Simulation summary

crystal  symmetry  case  theory  remark  total magnetic moment per atom [μ_B/atom]  experiment
rhombohedral InZr₃F₁₃  R3̄m, #166  -  r²SCAN+rVV10  -  0.0  -
orthorhombic La₄InSn₃  Pmm2, #25  -  r2SCAN  -  0.0  -
monoclinic CoSb₂Se₄  C2/m, #12  -  r²SCAN+rVV10  -  0.0  -
Tl3CdNi2F9  P-3m1  -  r²SCAN+U  -  0.0  -
hexagonal PuAgGa  P6̄m2, #187  -  r2SCAN  -  1.8  -
monoclinic Ga₄SnO₈  C2/m, #12  -  r2SCAN  -  0.0  -
hexagonal ScNb₃O₆  P6₃22, #182  -  r2SCAN  -  0.0  -
orthorhombic Ba₂PuN₃  Cmcm, #63  -  r2SCAN  -  0.0  -
monoclinic Fr₂PuO₂Cl₄  C2/m, #12  -  r²SCAN+U  -  0.2  -
tetragonal ZrFe₂SiP  I4mm, #107  -  r2SCAN  -  0.0  -
trigonal Ra₃Fe₂AmO₉  P3̄m1, #164  -  r²SCAN+U  -  0.0  -
NaLi2ZnF6  C2/c  -  r2SCAN  -  0.1  -
KBa7Bi3Te3  R3  -  r²SCAN+rVV10  -  0.0  -
triclinic K₃Sr₂WO₆  P1̄, #2  -  r²SCAN+U  -  0.1  -
monoclinic Ca₄ZnO₅  C2/m, #12  -  r2SCAN  -  0.0  -
CsCuPuTe3  Cmcm  -  r²SCAN+rVV10  -  0.0  -
Ba2AgWO6  I4/m  -  r²SCAN+U  the magnetic order is undecided  0.1  -
orthorhombic Hf₂Co₃  Cmce, #64  -  r2SCAN  -  0.0  -
monoclinic Mn₂PtAu₆  C2/m, #12  -  r2SCAN  -  0.0  -
monoclinic FeNi₅Rh₄  C2/m, #12  -  r2SCAN  -  1.1  -
FeNi  Pmma  on the lattice of FePd  r2SCAN  -  1.9  unstrained Fe0.5Ni0.5 (alloy, Fm-3m): saturation moment per atom 1.56 μB (single crystal, 300 K, disordered, volume magnetization)
monoclinic HfTi₃CrN₄  Cm, #8  -  HSE06  -  0.1  -
monoclinic Th₂NiIr  P2₁/m, #11  -  r2SCAN  -  0.0  -
tetragonal CsLiHgTe₂  I4̄m2, #119  -  r²SCAN+rVV10  -  0.0  -